DFT results

Q: What does HSE06 give for monoclinic CsCrTiF6 [C2]?
A: The calculated bandgap energy is 3.0 eV.

Q: What does r2SCAN with HSE06 band edges give for the point defect O(P) in monoclinic Au3SnP7 [P21/m] (site 4f at 0.28 0.09 0.2, in the growth that favours it most)?
A: The energy of formation for net charge +1 with the electron chemical potential at the VBM is 2.13 eV and the energy of formation for net charge -1 with the electron chemical potential at the VBM is 2.65 eV.

Q: What does PBEsol+DMFT give for the point defect Br(O) in rhombohedral LaNiO3 [R-3c] (1 in 24) (remark: doubtful: the cells may differ in a second way, such as a distortion that only some of them made, so their differences needn't come from the stated change)?
A: The largest long-lived d-shell local moment in the paramagnetic state is 1.172 μ_B and the largest instantaneous d-shell magnetic moment is 1.562 μ_B.

Task: estimate the PBEsol result for the neutral point defect Va(Ta) in orthorhombic TaSi3C4 [Amm2] (32-atom cell, from the pure elements).
Answer: formation energy 2.7 eV

Task: estimate the r²SCAN result for monoclinic BaS3O9 [P21].
Answer: convex hull distance ΔE_hull 3 meV per atom, cohesive energy 4.54 eV atom⁻¹ and density ρ 3.05 g/cm3

Task: estimate the r2SCAN+rVV10 result for a WSTe/Mo0.75W0.25Se2 van der Waals heterostructure.
Answer: areal binding energy 18.3 meV/Å², interlayer distance 3.73 Å and interface dipole barrier -0.133 eV

Task: estimate the r²SCAN result for orthorhombic Pt2PdGe [Fmmm].
Answer: Fermi-level DOS including spin-orbit effects 0.13 per eV per atom

Q: What does r²SCAN give for HfFeAl5 [P4/mmm] (-1.2% biaxial strain in the (110) plane)?
A: The cell volume per atom is 16 Å³ per atom.